We ran rev-vdW-DF2 on alpha-Sn in Fd-3m and found that its volume of the conventional unit cell is 299.4 Å³ and its number of atoms in the cell is 8.